Simulation summary

Crystal, Symmetry, System, Method, Remark, Result
In3GaS3Se3, R3, -3% biaxial strain in the (0001) plane, DFT-LDA, -, volume 22 Å³/atom
Pt2RhMn, "P4/mmm, tetragonal", -, r²SCAN + spin-orbit coupling, -, "orbital moments (spins along c, Rh) -0.024 μB; orbital moments (spins along a, Rh) -0.034 μB"
Pt7Mg4Si6, "Im-3m, cubic", -, r2SCAN meta-GGA, -, states at Fermi level with spin-orbit coupling 0.18 per eV per atom; cohesive energy with spin-orbit coupling 4.97 eV/atom
Cu2LaCa, "P21/m, monoclinic", -, r2SCAN meta-GGA, "metallic, and in good metals electrons carry most of the heat", bulk over shear modulus 2.74; longitudinal sound speed 3.50 km/s; transverse sound speed 1.73 km/s; mean sound speed 1.94 km/s; Debye temperature 199 K; minimum lattice thermal conductivity 0.46 W/(m K)
Sb2Te3 (0001) with a NiSb2 (010) overlayer, -, -, r²SCAN+rVV10, -, shortest distance across 3.23 Å; interface dipole 0.194 eV
Mg5Te4S, "I-4m2, tetragonal", -, r²SCAN+rVV10, -, mean phonon frequency (Mg) 233 cm-1; mean phonon frequency (Te) 94 cm-1; mean phonon frequency (S) 213 cm-1
FeSc2Ge2 (001), "C2/m, monoclinic", "top layer Sc, then Ge", r2SCAN meta-GGA, -, outer atoms move out from slab middle (Sc) -0.09 Å
RbTlS2H2, "I4/m, tetragonal", -, r2SCAN meta-GGA, -, field gradient Vzz (H) 2.06 ×10²¹ V/m²; field gradient's asymmetry (H) 0.01; quadrupole coupling size (H) 0.142 MHz; highest NQR line (H) 0.107 MHz; field gradient Vzz (S) 16.3 ×10²¹ V/m²; field gradient's asymmetry (S) 0.02
L12 PtNi3, "Pm-3m, cubic", -, r2SCAN meta-GGA, -, formation energy -0.1 eV/atom
Cu3CS4, "I-42m, tetragonal", -, DFT-LDA, doubtful: it includes the strain energy of another functional's geometry, formation energy -0.1 eV/atom
Zr8CN, Fm-3m, -, SevenNet-l3i5 (machine-learned potential), -, bulk modulus 119 GPa
FeYGe2O7, "C2/m, monoclinic", -, r²SCAN+U, -, gap slope with pressure -4.1 meV/GPa; theoretical gap slope with log volume 0.43 eV; theoretical least direct gap slope with log volume 0.23 eV; log moment slope with log volume 0.04; hydrostatic bulk modulus 106 GPa
AlGaTe2, "P-6m2, hexagonal", "Zn_{Ga} center, 1/8 substitution", BEEF-vdW, "doubtful: the moment doesn't fit the electron count, so bands are partly filled on this k-mesh", net spin moment of the cell 0.552 μB; largest spin moment on one atom 0.025 μB
Sc2S3, "C2/m, monoclinic", -, r2SCAN meta-GGA, -, elastic constant (C46) 5.6 GPa
Sn2GeSi (10-10), "P-3m1, trigonal", 14.6-Å-thick slab passivated with hydrogen, DFT-LDA, -, density of states within about 0.2 eV of the Fermi level 0.054 states/eV per atom
Y5MgAu4, P4/mmm, -, r2SCAN meta-GGA, -, resistivity times mean free path along worst axis 16.5 ×10⁻¹⁶ Ω m²
zinc-blende CuCl, F-43m, -, r2SCAN meta-GGA, -, electron Frohlich coupling 0.981; electron polaron binding 24 meV; electron polaron mass 0.33 m_e; hole Frohlich coupling 2.41; hole polaron binding 60 meV; hole polaron mass 2.9 m_e
ZrMnZn3Hg, R3m, +2.4% uniaxial strain along [0001], HSE12s, -, density of states within about 0.2 eV of the Fermi level 0.454 states/eV per atom; spin polarisation near the Fermi level -0.28 %; largest spin moment on one atom 4.485 μB
GaAlLi2Se2Te2, "P1, triclinic", -, GGA-PBEsol, doubtful, mean electron effective mass 0.18 m_e
2H-GaS, -, at 600 kelvin, r²SCAN+rVV10, -, median speed (heat carriers along the best direction) 2.2 km/s; median lifetime (heat carriers along the best direction) 19 ps
Al3MgSiN5, "P21, monoclinic", -, r²SCAN+rVV10, -, formation energy -1.6 eV/atom
AgGa2AsS2, P-4m2, -, r2SCAN meta-GGA, -, shear modulus 28 GPa; Young's modulus 74 GPa
half-Heusler NiYSb (100), -, "top layer YSb, then Ni", r2SCAN meta-GGA, -, work function 3.0 eV
Ga2Ag2S3Te, "P3m1, trigonal", in the unit cell of In2Ga2S3Te, DFT-LDA, -, theoretical band gap 0.0 eV